Computed values

| compound | symmetry | case | functional | remark | result | expt. |
|---|---|---|---|---|---|---|
| monoclinic silicon dioxide (SiO₂) | P2₁/c | - | DFT (r2SCAN) | - | energy above hull 9 meV/atom; cohesive energy 6.46 eV/atom; density 2.36 g/cm³ | SiO2 (cristobalite): cohesive energy = 1845 kJ/mol; SiO2 (α-tridymite): density = 2.27 g/cm³ (298 K) |
| LaTi2CoIr | Cmcm | - | optPBE-vdW | - | density of states within about 0.4 eV of the Fermi level 0.924 states/eV per atom; highest zone-centre vibration of the computed cell 306.1 cm⁻¹ | - |
| monoclinic MnCu₃Fe₆Al₆ | C2 | ε_biax = +0.5% in the (010) plane | DFT-PBEsol | - | magnetic moment 0.20 μB per atom | - |
| rhombohedral Cd₃SnCl₈ | R3̄m | - | r2SCAN+rVV10 | - | electron density of states mass 0.46 m_e; effective density of conduction states at 300 K 7.9e+18 per cm³; distance to the next conduction band 0.76 eV; hole mass 2.4 m_e; hole density of states mass 8.8 m_e; effective density of valence states at 300 K 6.5e+20 per cm³ | - |
| Na2AcYS4 | P2/m | - | PET-MAD-S 1.6 (machine-learned potential) | without LO-TO splitting | highest zone-center phonon 284 cm⁻¹ | - |
| monoclinic aluminum monosulfide (AlS) | P2/m | - | DFT (r2SCAN) | - | formation energy -0.99 eV per atom | - |
| orthorhombic Fe₂CoPt₆ | Fmmm | - | DFT (r2SCAN) | metallic, and in good metals electrons carry most of the heat | bulk over shear modulus 2.59; longitudinal sound speed 4.53 km/s; transverse sound speed 2.29 km/s; mean sound speed 2.56 km/s; Debye temperature 315 K; minimum lattice thermal conductivity 0.86 W/(m K) | - |
| monoclinic InAu₂Sb | Pm | - | DFT (r2SCAN) | - | volume 22.2 Å³ per atom | - |
| ZB gallium(III) arsenide | - | Ga interstitial | r2SCAN with HSE06 band edges | further charges may be stable | transition level below conduction band (+1/0) 0.01 eV | - |
| monoclinic CsThSe₂Cl | P2₁/m | - | r2SCAN+rVV10 | - | hole mass (along c) 0.89 m_e; hole mass (along b) 2.5 m_e | - |
| rhombohedral LaSc₂Ga₂N₅ | R3̄m | - | DFT-PBEsol | - | elastic Debye temperature 450.3 K | - |
| monoclinic Y₅HfP₆ | C2/m | - | r2SCAN+SOC | - | density of states within about 0.4 eV of the Fermi level 0.171 states/eV per atom | - |
| triclinic Fe₂₃O₂₅ | P1̄ | - | r2SCAN+U | - | shear modulus 68 GPa; Young's modulus 179 GPa | Fe0.92O (alloy, wüstite, Fm-3m): shear modulus = 46.1 GPa (single crystal, 298 K, Hill average from single-crystal moduli) |
| crystalline HfZrN₂ gate electrode on a-HfO₂, with 4.5 interfacial O atoms per nm² | - | - | r2SCAN with HSE06 band edges | a learned potential made the glass; doubtful | hole barrier 3.92 eV | - |
| tetragonal SrPbMo₂O₈ | I4̄ | -0.8% strain applied along the [001] axis | MACE-MPA-0 (machine-learned potential) | - | energy relative to the unstrained cell 0.200 meV/atom; uniaxial stress, positive in tension -0.507 GPa | - |
| NbIr | P4/mmm | -1% uniaxial strain along [100] | hybrid DFT (HSE06) | without LO-TO splitting | highest zone-center phonon 212 cm⁻¹ | - |
| monoclinic Ni₅IrGa₆ | C2/m | - | DFT (r2SCAN) | - | interband ε2 (3 eV) 10; interband ε2 (5 eV) 12 | - |
| trigonal Ge₃SiO₈ | P3₂21 | Ge interstitial, optimal growth conditions for forming the defect | r2SCAN with HSE06 band edges | further charges may be stable | formation energy with Fermi level at valence band top (charge +4) -5.88 eV; formation energy with Fermi level at valence band top (charge +3) -4.91 eV; formation energy with Fermi level at valence band top (charge +2) -3.83 eV; formation energy with Fermi level at valence band top (charge +1) -0.52 eV; formation energy with Fermi level at valence band top (charge 0) 2.65 eV | - |
| NbCo | Cmcm | - | DFT (r2SCAN) | - | interband ε2 (0.5 eV) 69; interband ε2 (0.75 eV) 47; interband ε2 (1 eV) 57; interband ε2 (1.25 eV) 44; interband ε2 (1.5 eV) 36; interband ε2 (2 eV) 32 | - |
| tetragonal Y₂ZrPd₅Al₂ | P4/mbm | - | DFT (r2SCAN) | - | nearest neighbours (Pd–Al) 2.51 Å; nearest neighbours (Zr–Pd) 2.83 Å; nearest neighbours (Y–Al) 2.88 Å | - |
| β-Ga₂O₃(001)/Ti₂Cu₃ interface | - | - | r2SCAN with HSE06 band edges | this method failed its lab check | electron barrier 0.15 eV; hole barrier 4.04 eV | - |
| orthorhombic Cu₅Hg | Cmmm | - | DFT-PBEsol | - | density of states within about 0.2 eV of the Fermi level 0.295 states/eV per atom; shear modulus (Hill average) 43.21 GPa; Young's modulus (Hill average) 118.2 GPa; Poisson's ratio (Hill average) 0.368; longitudinal speed of sound in a polycrystal 4.291 km/s; transverse speed of sound in a polycrystal 1.963 km/s | - |
| orthorhombic CdInBr₃ | Pnma | - | hybrid DFT (HSE06) | - | theoretical band gap 2.67 eV | - |
| tetragonal Zn₂TeSe | I4̄2d | - | HSE06+D3 | - | magnetic moment 0.00 μB per atom | - |
| glassy Al₀.₆₅Si₀.₃₅O₀.₈₉N₀.₅₂ | - | - | r2SCAN+rVV10 | a learned potential made the glass | density 3.022 g/cm³; Young's modulus 171.349 GPa; mean coordination of the cations 4.186; mean bond length 1.788 Å; formation energy -2.366 eV/atom | - |
| hexagonal Ta₄AlB₁₀ | P6/mmm | - | DFT (r2SCAN) | - | shear modulus 174 GPa; Young's modulus 431 GPa; Poisson ratio 0.24; density 10.5 g/cm³; hydrostatic bulk modulus 273 GPa; universal anisotropy index 0.65 | - |
| Zr₂InC MAX phase | - | - | HSE06 + SOC | - | undoped conductivity over relaxation time (a, 300 K) 440 ×10¹⁸ per Ω m s; undoped conductivity over relaxation time (a, 600 K) 440 ×10¹⁸ per Ω m s; undoped conductivity over relaxation time (a, 900 K) 440 ×10¹⁸ per Ω m s; undoped conductivity over relaxation time (c, 300 K) 71 ×10¹⁸ per Ω m s; undoped conductivity over relaxation time (c, 600 K) 72 ×10¹⁸ per Ω m s; undoped conductivity over relaxation time (c, 900 K) 73 ×10¹⁸ per Ω m s | - |
| hexagonal zinc telluride | P6₃mc | - | r2SCAN and r2SCAN+rVV10 | - | static dielectric constant 10.0 | ZnTe (zincblende, F-43m): static permittivity = 10.4 |
| orthorhombic Ba₃VO₆ | Cmc2₁ | - | DFT (r2SCAN) | - | bulk modulus 51 GPa | - |
| hexagonal VCu₂ | P6/mmm | - | DFT (r2SCAN) | - | unscreened plasma energy of free electrons 2.37 eV; least unscreened plasma energy over polarisations 1.77 eV; lowest plasmon 13.61 eV; sunlight absorbed by an opaque piece 37 %; daylight through a 10 nm film 13 %; width of hyperbolic range 0.00 eV | - |
| monoclinic Mg₄Ga₅Al₂ | P2/m | - | DFT (r2SCAN) | - | bulk modulus 59 GPa | - |
| monoclinic TiAu₄ | C2/m | substitutional Pd on the Ti site, 1 of 6 replaced | DFT (r2SCAN) | - | density of states within about 0.4 eV of the Fermi level 0.454 states/eV per atom | - |